According to DFT-PBEsol, RhAg4 [I4/m, No. 87] has a conventional cell volume (Z = 2) of 159.5 Å³.
According to PET-OMAD-S (machine-learned potential), BePbSnSe3 [P3m1, No. 156] has a conventional cell volume (Z = 1) of 146.1 Å³ and a volume per atom of 24.36 Å³.
At the DFT-r2SCAN level, Fe2OsBe2Si3 [P4/mmm, No. 123] shows a volume of the conventional unit cell (Z = 2) of 166.9 Å³ and a volume per atom of 10.43 Å³.
According to DFT-r2SCAN, CsScTe2 [R-3m] has a unit cell volume (hexagonal axes) of 435.2 Å³, a number of formula units Z of 3 and a volume per atom of 36.26 Å³.